First-principles data

formula; space group; functional; remark; result
Ba6PbSn2; P-62m; r2SCAN+rVV10; -; net magnetic moment 0.00 μB/formula unit
Mn2FePdCo2; P4mm; r2SCAN; another spin order may be lower; total spin moment 13.98 μB/formula unit
MnCoPd6; P4/mmm; LDA (VWN); -; total magnetic moment 7.48 μB per formula unit
Ag5InSn; C2/c; r2SCAN; -; net moment 0.00 μB/formula unit
MnFe2PdNi8; Pmmm; WC; another spin order may be lower; total magnetic moment per formula unit 14.65 μB
BiCl3; Cmcm; r2SCAN+rVV10; -; magnetic moment per formula unit 0.00 μB
CaRu2B2; Fddd; r2SCAN; -; magnetic moment per formula unit 0.00 μB
Co2NiAl; P-6m2; PBE; another spin order may be lower; total spin moment 3.33 μB/formula unit
TaSiP; P4/nmm; r2SCAN; -; net magnetic moment 0.00 μB/formula unit
Ti5Be3; P4/mmm; r2SCAN; -; magnetic moment per formula unit 0.00 μB
Y3C2; P-3m1; rev-vdW-DF2; -; total spin moment 0.00 μB/formula unit
NiO; I4/mmm; r2SCAN+rVV10; another spin order may be lower; total magnetization per formula unit 2.0 Bohr magnetons
IrCo5; C2/m; PBEsol; -; magnetic moment 7.87 μB/formula unit
LiAlTe2; I-42d; HSE06; -; total spin moment 0.00 μB/formula unit
Ga2SiTe; P-4m2; PBEsol; -; total spin moment 0.00 μB per formula unit
Ni6AgCu; P-1; N12; another spin order may be lower; magnetic moment per formula unit 2.57 μB
Sc2Fe3Ir; R-3m; r2SCAN; -; net moment 6.59 μB/formula unit
CuCo6Ni; Pm; PBE; another spin order may be lower; net moment 10.30 μB/formula unit
HgAu7TcSb7F48; P1; r2SCAN+rVV10; the magnetic order is undecided; magnetic moment 3.00 μB/formula unit
PbBeO2; P3_121; r2SCANh; -; total spin moment 0.00 μB per formula unit
LaPtZn2; Cmcm; r2SCAN; -; magnetic moment 0.00 μB per formula unit
Fe3Mn2PdNi6; Pmm2; TM; another spin order may be lower; total magnetization per formula unit 15.54 Bohr magnetons
B2 RhAl; -; r2SCAN; -; total spin moment 0.00 μB per formula unit
FeRhO3; R-3; r2SCAN+U; -; total magnetic moment per formula unit 0.00 μB